First-principles data

| Formula | Symmetry | Case | Method | Result |
|---|---|---|---|---|
| 4H-SiC | P63mc | Ge on Si's site next to S on C's site | r²SCAN | E(d = 3.61 Å) − E(nearest pair) for q = +2 (lowest found) -0.09 eV; E(d = 3.62 Å) − E(nearest pair) for q = +2 (lowest found) -0.10 eV |
| Cd₂Ho | P6/mmm, no. 191 | - | GGA-PBEsol | maximum local spin moment 3.589 μ_B |
| GaPt₅Si | P4/mmm, no. 123 | - | r²SCAN | shear modulus of elasticity 82.8 GPa; elastic modulus (E) 222 GPa; Poisson's ratio (μ) 0.34; calculated density 16.8 g/cm3; bulk modulus under hydrostatic loading 232 GPa; universal anisotropic index 0.44 |
| ordered W₀.₂₅Mo₀.₇₅ | Cmcm, no. 63 | - | r²SCAN | optical absorption per unit volume of a small spherical particle in water between 400 and 700 nm 9.2 μm²/μm³; optical absorption per unit volume of a small spherical particle in water between 700 and 1350 nm 4.8 μm²/μm³ |
| C9H9ClN2O2 | P-1 | - | HSE | theoretical VBM–CBM gap 3.4 eV |
| ScBaLiTe₃ | Cmcm, no. 63 | - | r2SCAN + SOC | magnitude of the valence-band spin splitting 0.00 meV; valence-band linear Rashba/Dresselhaus spin-splitting coefficient 0.00 eV Å; SOC-induced conduction-band spin splitting 0.00 meV; CB spin-splitting coefficient α 0.00 eV Å |
| Sn₄Zn₃MgSr₂ | P-4m2, no. 115 | - | r²SCAN | plasma frequency 4.58 eV; RMS Fermi velocity 10.1 ×10⁵ m/s; ρλ 26.5 ×10⁻¹⁶ Ω m²; minimum plasma frequency 1.34 eV; max. plasma freq. 5.52 eV; ρλ product along the best axis 18.7 ×10⁻¹⁶ Ω m² |
| LiCNS | R3m, no. 160 | - | LDA | average volume per atom 19 Å³/atom |
| V₃Sr₄O₁₀ | Immm, no. 71 | - | r2SCAN+U | C11 302 GPa; C12 87.2 GPa; C13 94.7 GPa; C22 283 GPa; C23 92.3 GPa; C33 288 GPa |
| B-Ta₂O₅ | C2/c, no. 15 | substitutional Fe on the Ta site (FeTa) | r2SCAN with HSE06 band edges | ε(-2/-3) − E_v 3.82 eV; E_c − ε(-2/-3) 0.87 eV |
| Zn₃AuIr₂Y₃ | P-62m, no. 189 | - | r²SCAN | Y 4d PDOS at E_F (states/eV/Y atom) 0.71; Ir 5d PDOS at E_F (states/eV/Ir atom) 0.30; Au 5d PDOS at E_F (states/eV/Au atom) 0.048; Zn 3d PDOS at E_F (states/eV/Zn atom) 0.005 |
| SrHfTe3 | C2/m | at 300 K | r2SCAN+rVV10 | single-grain lattice thermal conductivity κ_l (a axis, 100 nm grain) 1.6 W/mK; lattice thermal conductivity κ_L of an individual 100 nm crystallite along the b axis 1.3 W/mK; κ_L ∥ c (within one 100 nm grain) 0.99 W/mK |
| KNaLiAs | Pmn21 | - | r²SCAN | shear modulus of elasticity 10 GPa; elastic modulus (E) 24 GPa |
| V2ZnPd5 | I4/mmm | - | GGA-PBEsol | frequency of the lowest Γ-point optical mode (negative values denote imaginary frequencies) 81.80 1/cm |
| Y2InSbO7 | Imma | - | r²SCAN | electron density-of-states effective mass 0.39 m₀; conduction band effective density of states N_c at 300 K 6e+18 cm^-3; energy separation between the two lowest conduction bands 1.68 eV; effective mass of holes 1.3 m₀; density of states effective mass of holes 1.6 m₀; effective DOS N_v (T = 300 K) 5.1e+19 cm^-3 |
| La8Pd4O21 | P63cm | - | r²SCAN | ΔH_f -2.5 eV/atom |
| Al₂Ta₂Ti₅ | C2/m, no. 12 | - | r²SCAN | mean Ti Bader volume 13.3 Å3; mean Ta Bader volume 24.0 Å3; mean Al Bader volume 19.4 Å3 |
| DyMn2Si2 | I4/mmm | - | r²SCAN | ΔH_f -0.6 eV/atom |
| TmSb | Fm-3m | - | r2SCAN+rVV10 | plasma frequency 2.45 eV; RMS Fermi velocity 7.65 ×10⁵ m/s; ρλ 63.5 ×10⁻¹⁶ Ω m² |
| Pd₄Mo | I4/m, no. 87 | +3% isotropic strain within the (001) plane | r²SCAN | average volume per atom 15 Å³/atom |
| ScAs(100)/WO₃(001) junction | - | - | r2SCAN+rVV10 | d_min (film–substrate) 2.06 angstrom; interface dipole barrier -2.17 eV |
| FrRb2TaTe4 | I-42m | - | r2SCAN+rVV10 | average volume per atom 44 Å³/atom |
| Rh₃Ba₄O₁₀ | P2₁/c, no. 14 | - | r²SCAN | C11 169 GPa; C12 72.3 GPa; C13 72.0 GPa; C22 154 GPa; C23 74.3 GPa; C33 151 GPa |
| InAg₂La₂ | Cmmm, no. 65 | - | r²SCAN | C11 95.5 GPa; C12 49.8 GPa; C13 49.0 GPa; C22 89.4 GPa; C23 39.9 GPa; C33 52.5 GPa |